{"compound": "cubic hafnium nickel germanide HfNiGe", "space_group": "F-43m", "method": "r2SCANh", "total spin moment per formula unit [μB]": 0.00}
{"compound": "trigonal francium chromium molybdenum oxide FrCrMo2O8", "space_group": "P-3m1", "method": "r2SCAN+U", "net moment [μB/formula unit]": 0.00}
{"compound": "KTa3O5F6", "space_group": "P-6", "method": "DFT-r2SCAN", "total magnetic moment per formula unit [μB]": 0.00}
{"compound": "monoclinic chromium tantalum oxide Cr2Ta4O13", "space_group": "C2/m", "method": "DFT-PBE", "net magnetic moment per f.u. [μB]": 6.00}
{"compound": "rhombohedral C2H2B3N3", "space_group": "R3m", "method": "r2SCAN+rVV10", "total magnetic moment [μB per formula unit]": 0.00}
{"compound": "La3V4Ir4", "space_group": "I-43m", "method": "DFT-PBE", "net magnetic moment [μB per formula unit]": 0.00}
{"compound": "triclinic C10H12Br2CuN4O2", "space_group": "P-1", "method": "PBEsol+SOC", "remark": "other calculations of this phase find no net moment", "magnetic moment [μB/formula unit]": 1.00}
{"compound": "trigonal lithium beryllium scandium nitride LiBeScN2", "space_group": "P3m1", "method": "DFT-r2SCAN", "total magnetic moment [μB/formula unit]": 0.00}